DFT-r2SCAN predicts that Cu$_{5}$SiAsS$_{7}$ [P2$_{1}$, no. 4] has a volume of the unit cell of 498.4 Å³ and a number of formula units Z of 2.
DFT-PBEsol gives FeNiPt6 [I4/mmm] a volume of the unit cell (16 atoms) of 225.5 Å³.
r2SCAN+rVV10 gives PtRh2 [P-3m1] a volume of the unit cell of 42.63 Å³ and a number of formula units Z of 1.
DFT-r2SCAN predicts that YZrCN [P4/mmm, no. 123] has a volume of the unit cell (4 atoms) of 55.36 Å³.
DFT-HSE06 gives Cd$_{4}$HgS$_{4}$Te [Cm, no. 8] a volume of the unit cell of 546.7 Å³ and a number of atoms in the cell of 20.
DFT-r2SCAN gives Sc5Si3 [P63/mcm] a volume of the unit cell (Z = 2) of 314.4 Å³.
DFT-r2SCAN predicts that IrSe$_{2}$ [C2/m, no. 12] has a volume of the unit cell of 352.1 Å³ and a number of atoms in the cell of 18.
DFT-PBE predicts that CaIr$_{2}$B$_{2}$ [Fddd, no. 70] has a volume of the unit cell (40 atoms) of 594.4 Å³.
DFT-r2SCAN gives VNiSb [F$\bar{4}$3m, no. 216] a volume of the unit cell of 202.0 Å³ and a number of formula units Z of 4.
DFT-r2SCAN predicts that LaRhAs [I41md] has a volume of the unit cell of 264.2 Å³ and a number of atoms in the cell of 12.
DFT-HSE06 gives YZn$_{2}$AlSi [Imm2, no. 44] a volume of the unit cell of 178.3 Å³ and a number of formula units Z of 2.
DFT (LDA) gives FeGe$_{2}$SeTe$_{2}$ [P3m1, no. 156] (remark: not the ground state; doubtful) a volume of the unit cell (Z = 1) of 124.1 Å³.
DFT-PBEsol predicts that Sr2NbTiO6 [P4/mmm] has a volume of the unit cell of 125.9 Å³ and a number of formula units Z of 1.
DFT-PBEsol predicts that SSeTeZn3 [P3m1] has a volume of the unit cell (6 atoms) of 138.4 Å³.
DFT-r2SCAN gives FeB-type TiSi [Pnma, no. 62] a volume of the unit cell of 117.9 Å³, a number of formula units Z of 4 and a volume per atom of 14.74 Å³.
DFT-PBE gives Ni2GeSi [Pmm2] a volume of the unit cell of 50.58 Å³ and a number of atoms in the cell of 4.